Sr2Pb4(OH)2S5 (R-3m)
functional: r2SCAN+rVV10
unit cell volume (hexagonal axes, 45 atoms): 982.3 Å³

GaZnSi2P4 (P1)
functional: r2SCAN+rVV10
unit cell volume (Z = 8): 1235 Å³